[r2SCAN] tetragonal Zn4Au3Mn (space group I4/mmm, #139): magnetic moment = 0.52 μB/atom
[r2SCAN] rhombohedral Ag3BO3 (space group R32, #155): density ρ = 6.79 g cm⁻³, energy relative to competing phases = 58 meV per atom, cohesive energy = 4.30 eV/atom, DOS(E_F) = 0.14 per eV per atom
[PET-OMat-S (machine-learned potential)] rhombohedral LaCsSeTe (space group R3m, #160): lowest ω_opt(Γ) (< 0 if imaginary) = 47.37 cm^-1
[r2SCAN] Ta2CoP (space group P21/m): C44 = 172 GPa, C55 = 129 GPa, C66 = 147 GPa, C15 = -0.1 GPa, C25 = 3.3 GPa, C35 = -30.0 GPa